DFT (r2SCAN) run on orthorhombic Y₃Ge₅ finished: superconducting pairing gap = 0.77 meV, relative spread of SC gap values = 65 %, London magnetic penetration depth = 100 nm, coherence length ξ = 57 nm, electronic specific heat coefficient γ including electron-phonon enhancement = 14 mJ/(K² mol of formula units), Fermi-level density of states g(E_F) summed over spin = 0.40 per eV per atom
PBEsol+SOC run on CaPtSi₃ (calcium platinum silicide) [I4mm] finished: superconducting pairing gap = 0.098 meV, London magnetic penetration depth = 53 nm, coherence length ξ = 1000 nm, electronic specific heat coefficient γ including electron-phonon enhancement = 4.7 mJ/(K² mol of formula units), Fermi-level density of states g(E_F) summed over spin = 0.28 per eV per atom, unscreened plasma energy ħω_pl = 4.5 eV
DFT (r2SCAN) run on half-Heusler ZrNiBi finished: superconducting pairing gap = 0.40 meV, relative spread of SC gap values = 30 %, London magnetic penetration depth = 60 nm, coherence length ξ = 140 nm, electronic specific heat coefficient γ including electron-phonon enhancement = 8.1 mJ/(K² mol of formula units), Fermi-level density of states g(E_F) summed over spin = 0.69 per eV per atom
DFT (r2SCAN) run on Hf₂PSe₂ [R-3m] finished: superconducting pairing gap = 0.099 meV, London magnetic penetration depth = 63 nm, coherence length ξ = 1000 nm, electronic specific heat coefficient γ including electron-phonon enhancement = 4.4 mJ/(K² mol of formula units), Fermi-level density of states g(E_F) summed over spin = 0.25 per eV per atom, unscreened plasma energy ħω_pl = 3.8 eV
DFT (r2SCAN) run on Sr2Au3ZnGe4 [P-4m2] finished: superconducting pairing gap = 0.22 meV, relative spread of SC gap values = 31 %, London magnetic penetration depth = 53 nm, coherence length ξ = 430 nm, electronic specific heat coefficient γ including electron-phonon enhancement = 13 mJ/(K² mol of formula units), Fermi-level density of states g(E_F) summed over spin = 0.33 per eV per atom
PBEsol+SOC run on Hf2V3Ni [R-3m] finished: superconducting pairing gap = 0.30 meV, relative spread of SC gap values = 39 %, London magnetic penetration depth = 79 nm, coherence length ξ = 110 nm, electronic specific heat coefficient γ including electron-phonon enhancement = 20 mJ/(K² mol of formula units), Fermi-level density of states g(E_F) summed over spin = 0.94 per eV per atom
DFT (r2SCAN) run on BiSc₃Te₂ (bismuth scandium telluride) [I4/mmm] finished: superconducting pairing gap = 0.23 meV, relative spread of SC gap values = 230 %, London magnetic penetration depth = 57 nm, coherence length ξ = 310 nm, electronic specific heat coefficient γ including electron-phonon enhancement = 14 mJ/(K² mol of formula units), Fermi-level density of states g(E_F) summed over spin = 0.64 per eV per atom
DFT (r2SCAN) run on AlB2-type YB₂ [P6/mmm] finished: superconducting pairing gap = 0.13 meV, relative spread of SC gap values = 76 %, London magnetic penetration depth = 45 nm, coherence length ξ = 740 nm, electronic specific heat coefficient γ including electron-phonon enhancement = 2.8 mJ/(K² mol of formula units), Fermi-level density of states g(E_F) summed over spin = 0.28 per eV per atom
DFT (r2SCAN) run on Mo₃NiB₃ (molybdenum nickel boride) [Cmcm] finished: superconducting pairing gap = 0.028 meV, London magnetic penetration depth = 59 nm, coherence length ξ = 2300 nm, electronic specific heat coefficient γ including electron-phonon enhancement = 7.9 mJ/(K² mol of formula units), Fermi-level density of states g(E_F) summed over spin = 0.36 per eV per atom, unscreened plasma energy ħω_pl = 3.9 eV
DFT (r2SCAN) run on Ti₃TaN₄ (titanium tantalum nitride) [Pm-3m] finished: superconducting pairing gap = 3.7 meV, relative spread of SC gap values = 39 %, London magnetic penetration depth = 34 nm, coherence length ξ = 21 nm, electronic specific heat coefficient γ including electron-phonon enhancement = 17 mJ/(K² mol of formula units), Fermi-level density of states g(E_F) summed over spin = 0.42 per eV per atom
PBEsol+SOC run on La₂NiPt₃Si₄ (lanthanum nickel platinum silicide) [P-4m2] finished: superconducting pairing gap = 0.55 meV, relative spread of SC gap values = 68 %, London magnetic penetration depth = 66 nm, coherence length ξ = 91 nm, electronic specific heat coefficient γ including electron-phonon enhancement = 25 mJ/(K² mol of formula units), Fermi-level density of states g(E_F) summed over spin = 0.62 per eV per atom
DFT (r2SCAN) run on PtSnSi [R-3m] finished: superconducting pairing gap = 0.38 meV, relative spread of SC gap values = 18 %, London magnetic penetration depth = 36 nm, coherence length ξ = 340 nm, electronic specific heat coefficient γ including electron-phonon enhancement = 4.2 mJ/(K² mol of formula units), Fermi-level density of states g(E_F) summed over spin = 0.35 per eV per atom